Calculated properties

crystal, symmetry, theory, Bader volume averaged over Y sites [Å^3], Bader volume averaged over Sc sites [Å^3], Bader volume averaged over Cu sites [Å^3], Bader volume averaged over Ge sites [Å^3], Bader volume averaged over Si sites [Å^3]
YSc2Cu4Ge2Si2, Immm, DFT-r2SCAN, 15.0, 11.0, 14.2, 22.6, 17.6